Computed values

r2SCAN+rVV10 predicts that Pnma BaCl2(100) on Fd-3m Si(111) has a shortest distance across of 2.24 Å.
r2SCAN+rVV10 predicts that Cmcm ScSi(010) on P-3m1 ThCu2P2(10-11) has a shortest distance across of 2.38 Å and an interface dipole of -1.05 eV.
r2SCAN+rVV10 gives a PtCoO₂(011̄2)/ZnGa₂O₄(110) junction a shortest distance across of 1.92 Å and an interface dipole of -0.570 eV.
r2SCAN+rVV10 predicts that an Ir(100)/LiI(100) junction has a shortest distance across of 2.61 Å and an interface dipole of 2.39 eV.
r2SCAN+rVV10 predicts that a NbRu(101)/HfS₂(0001) junction has a shortest distance across of 2.34 Å and an interface dipole of -0.71 eV.
r2SCAN+rVV10 predicts that P-6m2 WN(0001) on P63/mmc InGaO3(0001) has a shortest distance across of 1.69 Å and an interface dipole of 0.34 eV.
r2SCAN+rVV10 gives P63/mmc Ti(10-10) on Pnma Sr2Sn(100) a shortest distance across of 3.02 Å and an interface dipole of 2.00 eV.
r2SCAN+rVV10 predicts that a Nb₂Se(001)/SrAgP(101̄2) junction has a shortest distance across of 2.68 Å and an interface dipole of 0.28 eV.